Computed values

DFT (r2SCAN) gives rhombohedral SrMgPdCu (R3m) an electric field gradient Vzz at Sr of -6.34 ×10²¹ V/m², a (Vxx − Vyy)/Vzz at the Sr site of 0.00, an absolute value of the nuclear quadrupole coupling constant of strontium of 46.8 MHz, a frequency of the uppermost Sr NQR line of 7.80 MHz, an electric field gradient Vzz at Mg of 2.64 ×10²¹ V/m² and a (Vxx − Vyy)/Vzz at the Mg site of 0.00.

DFT (r2SCAN) predicts that orthorhombic Re₂₀Zn₃Al₇ (Cmmm) has a magnetic moment per atom of 0.00 μB/atom.